DFT results

r²SCAN+rVV10 run on emplectite (BiCuS2), (001) surface plane finished: surface energy = 0.4 J/m²
r²SCAN+rVV10 run on chalcopyrite CdSb2Sn (114) surface finished: surface energy = 0.6 J/m²
r2SCAN run on LiPrSb [Pnma], (101) surface finished: surface energy = 0.8 J/m²
r2SCAN run on Ba3Cd4O7 [C2/m], (31-1) surface finished: surface energy = 0.8 J/m²